First-principles data

Within r2SCAN+rVV10, AlI$_2$Br (space group C2/m) is found to have a field gradient Vzz at I of 53.22 10²¹ V/m², an asymmetry η of the gradient at I of 0.03 and a frequency of ¹²⁷I's highest NQR line of 265.5 MHz.

Cs$_2$PtI$_6$ (cesium hexaiodoplatinate(IV)) (space group Fm$\bar{3}$m) was studied in r2SCAN+rVV10, where its field gradient Vzz at I equals 82.04 10²¹ V/m², its asymmetry η of the gradient at I equals 0.00 and its frequency of ¹²⁷I's highest NQR line equals 409.5 MHz.